DFT results

r²SCAN gives the complex formed by aluminum-site silicon and oxygen-site carbon in sapphire (Al₂O₃) (remark: C_O–Si_Al(+5) has rearranged away from the named sites; C_O–Si_Al(+5) may not be converged; the host may rearrange around C_O–Si_Al(+5); C_O(+4) may not be converged) a complex binding energy for (C_O-Si_Al)••••• from C_O•••• + Si_Al• (energy cost of separating the pair) of -1.12 eV.
HSE06 predicts that the complex formed by zirconium-site hafnium and oxygen-site carbon in monoclinic ZrO₂ (remark: C_O–Hf_Zr(+6) may not be converged; C_O(+6) may not be converged) has a complex binding energy for (C_O-Hf_Zr)•••••• from C_O•••••• + Hf_Zr× (energy cost of separating the pair) of 0.04 eV.
PBE0 gives Mg on Si's site next to interstitial F in α-quartz SiO2 (P3221) (remark: Mg_Si–F_i(-1) can rearrange into a lower defect; Mg_Si–F_i can rearrange into a lower defect; the host may rearrange around Mg_Si(0); F_i can rearrange into a lower defect) a complex binding energy for (Mg_Si-Fᵢ)′ from Mg_Si× + Fᵢ′ (energy cost of separating the pair) of 1.58 eV.
r²SCAN predicts that the complex formed by fluorine at an interstitial site and hafnium-site tin in monoclinic HfO₂ (P2₁/c) (remark: Sn_Hf–F_i can rearrange into a lower defect; the host may rearrange around F_i(0); F_i can rearrange into a lower defect) has a complex binding energy for (Sn_Hf-Fᵢ)× from Sn_Hf× + Fᵢ× (energy cost of separating the pair) of 0.01 eV.